Calculated properties

## B1 InSb
GGA-PBE results
cell volume (Z = 4): 230.2 Å³

## CrSi2 (space group #139)
r2SCAN meta-GGA results
cell volume: 69.66 Å³
number of atoms in the cell: 6
volume per atom: 11.61 Å³

## Au5Sn (space group R32)
GGA-PBEsol results
cell volume (hexagonal axes, Z = 3): 321.8 Å³

## Sc4GaC2Bi (space group P-6m2)
r2SCAN meta-GGA results
cell volume (8 atoms): 144.1 Å³
volume per atom: 18.02 Å³

## ordered PdTe0.5Se1.5 (space group #7)
rev-vdW-DF2 results
cell volume: 254.9 Å³
number of atoms in the cell: 12

## RuAgO4 (space group #88)
OFR2 results
cell volume: 299.2 Å³
number of atoms in the cell: 24

## NbPCl (space group #156)
optB88-vdW results
cell volume: 60.16 Å³
number of formula units Z: 1

## Ca2Ge (space group #62)
r2SCAN+rVV10 results
cell volume (12 atoms): 328.6 Å³
volume per atom: 27.38 Å³

## TiSnF6 (space group #1)
r2SCAN meta-GGA results
cell volume (8 atoms): 115.5 Å³

## CsAlAsH (space group #156)
PET-OMat-S+D3(BJ) (machine-learned potential) results
cell volume: 98.06 Å³
number of atoms in the cell: 4
volume per atom: 24.52 Å³

## CuGaO(PO4) (space group #15)
r2SCANh results
cell volume: 332.5 Å³
number of formula units Z: 4

## K2BiNbO6 (space group Fm-3m)
MACE-MPA-0+D3(BJ) (machine-learned potential) results
cell volume (Z = 4): 564.5 Å³

## Zr3Se4TeS (space group Cm)
r2SCAN+rVV10 results
cell volume: 474.8 Å³
number of formula units Z: 2

## Ru2GeSi (space group #4)
r2SCAN meta-GGA results
cell volume: 109.5 Å³
number of formula units Z: 2

## CsIn5S8 (space group #12)
r2SCAN meta-GGA results
cell volume: 684.0 Å³
number of formula units Z: 2

## C14 TaCo2 (space group P63/mmc)
r2SCAN meta-GGA results
cell volume: 148.1 Å³
number of formula units Z: 4

## cubic Mg3P2
GGA-PBE results
cell volume: 1753 Å³
number of formula units Z: 16
volume per atom: 21.92 Å³

## Sc7Ge4 (space group #12)
r2SCAN meta-GGA results
cell volume: 450.3 Å³
number of atoms in the cell: 22

## BaI2 (space group #62)
GGA-PBE results
cell volume (12 atoms): 713.2 Å³
volume per atom: 59.43 Å³

## Ag
r2SCAN meta-GGA results
cell volume (4 atoms): 69.20 Å³

## MnGa4 (space group #229)
r2SCAN meta-GGA results
remark: not the ground state
cell volume (Z = 2): 170.7 Å³

## Cu
r2SCAN meta-GGA results
cell volume (4 atoms): 46.30 Å³

## Zr2N (space group #164)
HSE06 hybrid DFT results
cell volume: 48.88 Å³
number of formula units Z: 1
volume per atom: 16.29 Å³

## PbZn2CdSSe3 (space group #25)
BLYP results
cell volume (8 atoms): 232.3 Å³

## Al4NPAs2 (space group #38)
PET-OMat-S (machine-learned potential) results
cell volume (16 atoms): 304.6 Å³

## Nb3TiC4 (space group #65)
HSE06 hybrid DFT results
cell volume: 172.5 Å³
number of formula units Z: 2

## CsRuHBr6 (space group #2)
r2SCAN+rVV10 results
cell volume (Z = 1): 268.4 Å³

## YHf2NbO8 (space group #82)
r2SCAN meta-GGA results
cell volume: 278.6 Å³
number of formula units Z: 2

## TiCoAl (space group #107)
MS1 results
cell volume: 80.74 Å³
number of atoms in the cell: 6
volume per atom: 13.46 Å³

## ScZrGe2As2 (space group #99)
r2SCAN meta-GGA results
cell volume (Z = 1): 114.6 Å³

## Sb4O2S2TeSe (space group Cm)
HSE06+D3(BJ) results
cell volume: 440.7 Å³
number of formula units Z: 2
volume per atom: 22.04 Å³

## AuBiW2O8 (space group #82)
MACE-MPA-0 (machine-learned potential) results
cell volume (Z = 2): 345.5 Å³